Simulation summary

formula	space group	case	functional	remark	formation enthalpy [eV per atom]	expt.
LiHg2TlSe3S	Cm	-	PET-MAD-S 1.6 (machine-learned potential)	-	-0.51	-
tetragonal YRhNiB$_2$C	I-4m2, #119	-	N12	-	-0.64	-
tetragonal AgAl$_3$In$_2$Se$_8$	P-4, #81	-	SCAN	doubtful: it includes the strain energy of another functional's geometry	-0.77	-
triclinic C$_{16}$H$_{11}$BrO	P1, #1	-	r2SCAN+rVV10	-	-0.08	-
tetragonal FeRh$_4$	I4/m, #87	-	DFT (PBEsol)	not the ground state	-0.01	-
SrSeO4	P21/c	-	rVV10	-	-1.79	formation enthalpy = -1143 kJ/mol (298 K)
NbNiTe2	Pmna	-	r2SCAN+rVV10	-	-0.49	-
Ba4SbTe2I	I4/mmm	-	PET-OMAD-S (machine-learned potential)	-	-1.59	-
orthorhombic Zr$_2$TiPd$_2$In$_3$	Amm2, #38	-	optB86b-vdW	doubtful: it includes the strain energy of another functional's geometry	-0.47	-
cubic Fr$_2$LiCeI$_6$	Fm-3m, #225	-	r2SCAN+U	-	-1.69	-
O3-type NaCrS2	R-3m	-	DFT (r2SCAN)	-	-1.27	-
Sc4Ga2O9	P21/c	-	DFT (r2SCAN)	-	-3.18	-
trigonal GdLuCu$_2$Si$_2$	P-3m1, #164	m/n superlattice, m = 1, n = 1	DFT (r2SCAN)	-	-0.69	-
Ti4NiAl	I422	-	DFT (r2SCAN)	-	-0.18	-
orthorhombic BaSeCl	Immm, #71	-	SevenNet-0 (machine-learned potential)	-	-2.03	-
MgZn5S4Te2	R3	-	DFT (PBEsol)	-	-0.74	-
orthorhombic VCr$_7$Fe	Fmm2, #42	-	DFT (r2SCAN)	doubtful: the run may have ended in a false, metastable or unconverged electronic or spin state	0.24	-
tetragonal ordered Mg$_{0.25}$Hg$_{0.5}$Cd$_{0.25}$Se	I-42m, #121	-	r2SCAN+rVV10	-	-0.65	-
tetragonal Fr$_2$MgH$_4$	I4/mmm, #139	-	r2SCAN+SOC	-	-0.28	-
monoclinic Na$_2$Bi$_4$O$_7$	C2/c, #15	-	DFT (r2SCAN)	-	-1.40	-
orthorhombic ordered ScMn$_2$Si$_{0.5}$Ge$_{0.5}$C	Amm2, #38	-	DFT (PBEsol)	-	-0.48	-
hexagonal YMgIn	P6$_3$/mmc, #194	-	DFT (r2SCAN)	-	-0.49	-
monoclinic Bi$_2$CdS$_4$	C2/m, #12	-	RPBE	-	-0.39	-
hexagonal PtCuAl$_6$	P-6m2, #187	-	LAK	doubtful: it includes the strain energy of another functional's geometry	-0.21	-
zincblende ZnTe	-	-	DFT (r2SCAN)	-	-0.57	formation enthalpy = -120 kJ/mol (zincblende (B3), 298 K)
tetragonal ordered Cd$_{0.5}$Zn$_{0.5}$SiAs$_2$	I-4, #82	-	PET-MAD-S 1.6 (machine-learned potential)	-	-0.23	-
hexagonal Nb$_4$InC$_2$S	P-6m2, #187	-	r2SCAN-L	-	-0.72	-
monoclinic CaSnCl$_4$	C2/m, #12	-	r2SCAN+rVV10	-	-1.95	-
Ti2Fe3As2	R3m	-	DFT (r2SCAN)	-	-0.40	-
ScRhAuZn	F-43m	-	DFT (r2SCAN)	-	-0.66	-
GaInP2	C2/m	-	DFT (PBEsol)	-	-0.18	-
Hf3Ta2TiN6	P3m1	-	hybrid DFT (HSE06)	doubtful: it includes the strain energy of another functional's geometry	-1.61	-